| formula | symmetry | theory | remark | result |
|---|---|---|---|---|
| Rb2SnCl6 | Fm-3m | MACE-MPA-0+D3(BJ) (machine-learned potential) | - | unit cell volume (Z = 4) 1033 Å³ |
| Nb4Pt | R-3m, no. 166 | DFT (PBEsol) | - | unit cell volume (hexagonal axes) 253.9 Å³; number of formula units Z 3; volume per atom 16.93 Å³ |
| Ti2CoAl3 | R-3m, no. 166 | r2SCAN meta-GGA | - | unit cell volume (hexagonal axes) 262.6 Å³; number of formula units Z 3 |
| α-TiPt | - | HSE06 hybrid DFT | - | unit cell volume 61.12 Å³; number of formula units Z 2 |
| GeCSi10 | Cm, no. 8 | r2SCAN meta-GGA | - | unit cell volume 446.3 Å³; number of atoms in the cell 24; volume per atom 18.60 Å³ |
| Nb5Pd4As4 | I4/m, no. 87 | r2SCAN meta-GGA | - | unit cell volume 420.7 Å³; number of atoms in the cell 26 |
| LuRu2P2 | I4/mmm, no. 139 | SevenNet-0 (machine-learned potential) | - | unit cell volume (Z = 2) 154.1 Å³ |
| Na2GeTeO6 | R3 | MACE-MPA-0 (machine-learned potential) | - | unit cell volume (hexagonal axes) 376.4 Å³; number of formula units Z 3 |
| TiCu5Sb | P4/mmm | WC | - | unit cell volume (7 atoms) 103.6 Å³ |
| KSeBiS | Cm, no. 8 | DFT-LDA | - | unit cell volume (Z = 2) 233.2 Å³ |
| Mn2Mo3O8 | P63mc, no. 186 | B3LYP | - | unit cell volume 305.2 Å³; number of atoms in the cell 26 |
| TiGaAl | P-6m2, no. 187 | DFT-LDA | - | unit cell volume 45.30 Å³; number of formula units Z 1 |
| PdAg8 | I4/mmm, no. 139 | r2SCAN meta-GGA | - | unit cell volume 306.1 Å³; number of formula units Z 2 |
| Cs2CdGeO4 | I-4 | MACE-MPA-0 (machine-learned potential) | - | unit cell volume 329.3 Å³; number of formula units Z 2 |
| ThSbCl | P4/nmm, no. 129 | r2SCAN+D4 | - | unit cell volume 161.6 Å³; number of atoms in the cell 6 |
| rock-salt ZrC | Fm-3m | PBE0 | - | unit cell volume (8 atoms) 103.3 Å³ |
| ordered Sr0.5Ca0.5O2 | C2, no. 5 | AM05 | - | unit cell volume (12 atoms) 166.1 Å³; volume per atom 13.84 Å³ |
| diamond-cubic Ge | - | BEEF-vdW | - | unit cell volume 195.4 Å³; number of atoms in the cell 8; volume per atom 24.42 Å³ |
| L11 PtCu | R-3m, no. 166 | EAM (force field) | - | unit cell volume (hexagonal axes, Z = 3) 76.86 Å³; volume per atom 12.81 Å³ |
| CoF2 | C2/m, no. 12 | r2SCAN+U | - | unit cell volume 354.6 Å³; number of atoms in the cell 30 |
| TiAlRu | Pmma, no. 51 | PET-OMAD-S (machine-learned potential) | - | unit cell volume (Z = 8) 353.9 Å³; volume per atom 14.75 Å³ |
| MnFe2 | P-3m1 | PET-OMat-S (machine-learned potential) | - | unit cell volume 33.49 Å³; number of formula units Z 1 |
| Ba2SmMgN3 | C2/m, no. 12 | r2SCAN meta-GGA | - | unit cell volume 596.7 Å³; number of formula units Z 4 |
| BeAg2SnSe4 | I-42m, no. 121 | PET-OMat-S (machine-learned potential) | - | unit cell volume 402.0 Å³; number of formula units Z 2 |
| B20 RhSi | - | r2SCAN meta-GGA | - | unit cell volume 102.6 Å³; number of atoms in the cell 8; volume per atom 12.83 Å³ |
| HgTlN3O6 | R3, no. 146 | HSE06 hybrid DFT | - | unit cell volume (hexagonal axes) 503.7 Å³; number of formula units Z 3; volume per atom 15.26 Å³ |
| LiFeBr4 | Cmmm, no. 65 | r2SCAN meta-GGA | doubtful: it relaxed to a cell whose proportions differ from the given one's by over 8% | unit cell volume 310.6 Å³; number of formula units Z 2 |
| TiCo2Al2 | R3m | EAM (force field) | doubtful: it relaxed to a cell whose proportions differ from the given one's by over 8% | unit cell volume (hexagonal axes) 218.8 Å³; number of formula units Z 3; volume per atom 14.59 Å³ |
| PtSn3S6Se2 | C2, no. 5 | SevenNet-l3i5 (machine-learned potential) | - | unit cell volume 580.2 Å³; number of atoms in the cell 24 |
| InVO4 | C2/m, no. 12 | r2SCAN meta-GGA | - | unit cell volume (Z = 4) 314.2 Å³; volume per atom 13.09 Å³ |
| face-centered cubic Ir | - | DFT (PBEsol) | - | unit cell volume (4 atoms) 56.36 Å³ |
| CsRbNa2Cd2O4 | C2, no. 5 | r2SCAN meta-GGA | - | unit cell volume 371.5 Å³; number of formula units Z 2 |